According to DFT (r2SCAN), BaSr3Sn4O12 (Pm) has an effective hole mass m_h parallel to [101] of 1.8 m_e, a m_h* along b of 2.1 m_e and an effective hole mass m_h parallel to [10−1] of 2.8 m_e. At the r²SCAN+U level, PaRuV2O8 (Cmmm) shows a m_h* along b of 0.94 m_e, a hole mass along the a-axis of 4.0 m_e and a hole effective mass along the c axis of 5.6 m_e. According to r²SCAN+rVV10, C26H10N4S4 (P-1) has an effective mass of holes at 9° to the c-axis of 2.4 m_e and a hole effective mass at 9° from the a axis of 26 m_e. According to r²SCAN+rVV10, Cs4PuO5 (I4) has a hole effective mass along the c axis of 26 m_e. At the DFT (r2SCAN) level, Rb2PbW3O12 (R-3m) shows a hole eff. mass (ab plane) of 5.1 m_e and a hole effective mass along the c axis of 1.6 m_e. At the DFT (r2SCAN) level, RbMgSn (C2/m) shows a hole effective mass at 21° from the a axis of 0.32 m_e, a hole mass m_h at 14 degrees from [101] of 0.72 m_e and a m_h* along b of 2.0 m_e. At the r²SCAN+U level, RbWF6 (P-1) shows an effective mass of holes at 5° to the c-axis of 12 m_e and a m_h* (5° from b*) of 38 m_e. According to DFT (r2SCAN), LuGeO3Cl (C2/m) has an effective hole mass m_h parallel to [101] of 1.9 m_e, a m_h* along b of 2.1 m_e and an effective hole mass m_h parallel to [10−1] of 7.7 m_e. According to r²SCAN+rVV10, GeSF2 (Pnna) has a m_h* along b of 1.3 m_e, a hole mass along the a-axis of 1.7 m_e and a hole effective mass along the c axis of 7.3 m_e. According to r²SCAN+rVV10, RbSnS4 (P21/c) has a m_h* along b of 1.0 m_e, a valence-band hole effective mass at an angle of 21° to the reciprocal axis a* of 1.1 m_e and a hole mass m_h at 5 degrees from [10−1] of 5.0 m_e. According to r²SCAN+rVV10, C10H15NO3 (P21) has a hole mass along the a-axis of 3.5 m_e and a m_h* along b of 26 m_e. According to r²SCAN+rVV10, Rb3Dy2TmTe6 (C2/m) has a m_h* along b of 0.37 m_e, a hole mass along the a-axis of 0.37 m_e and a hole effective mass perpendicular to the ab plane of 2.6 m_e. At the r²SCAN+rVV10 level, P4O7Se (P-1) shows a hole mass m_h at 19 degrees from [110] of 2.3 m_e, a hole mass m_h at 5 degrees from [1−1−1] of 4.8 m_e and a hole mass m_h at 10 degrees from [1−11] of 8.7 m_e. At the r²SCAN+rVV10 level, KLiSrCl4 (P21/m) shows a m_h* along b of 0.54 m_e, a valence-band hole effective mass at an angle of 8° to the reciprocal axis a* of 13 m_e and an effective mass of holes at 8° to the c-axis of 29 m_e. At the DFT (r2SCAN) level, CuScSnSe3 (Cmcm) shows a hole mass along the a-axis of 0.61 m_e, a m_h* along b of 1.0 m_e and a hole effective mass along the c axis of 2.3 m_e. According to r²SCAN+rVV10, C7H14ClNO6 (P-1) has a hole effective mass at 2° from the a axis of 9.6 m_e. According to r²SCAN+U, Cs2CoTeO6 (C2/m) has a hole effective mass along the c axis of 2.9 m_e, a hole mass along the a-axis of 24 m_e and a m_h* along b of 28 m_e. According to r²SCAN+rVV10, CaPb2Cl6 (P42/mnm) has a hole eff. mass (ab plane) of 2.6 m_e and a hole effective mass along the c axis of 0.94 m_e. At the r²SCAN+rVV10 level, K2NaTlAs2 (Ibam) shows a hole mass along the a-axis of 0.47 m_e and a hole effective mass along the c axis of 0.89 m_e. According to r²SCAN+rVV10, RbCuInCl6 (C2) has a hole effective mass at 17° from the a axis of 8.2 m_e. According to DFT (r2SCAN), KNa2GaO3 (Pnma) has a hole mass along the a-axis of 4.7 m_e, a m_h* along b of 4.9 m_e and a hole effective mass along the c axis of 11 m_e. According to r²SCAN+rVV10, Rb3Ca2Br2Cl5 (I4/mmm) has a hole eff. mass (ab plane) of 5.1 m_e and a hole effective mass along the c axis of 21 m_e. At the DFT (r2SCAN) level, Na3PSe3S (R3c) shows a hole eff. mass (ab plane) of 0.68 m_e and a hole effective mass along the c axis of 2.4 m_e. At the r²SCAN+rVV10 level, C4H8Cl2CuN2O4 (C2/c) shows a valence-band hole effective mass at an angle of 4° to the reciprocal axis a* of 1.8 m_e, an effective mass of holes at 4° to the c-axis of 8.4 m_e and a m_h* along b of 19 m_e.